Task: estimate the r2SCAN+rVV10 result for As4Te3 (R-3m).
Answer: unit cell volume (hexagonal axes, Z = 3) 539.9 Å³

Q: What does r²SCAN give for Cs₃NaBe₂H₈ (No. 164)?
A: The unit cell volume is 239.5 Å³, the number of formula units Z is 1 and the volume per atom is 17.11 Å³.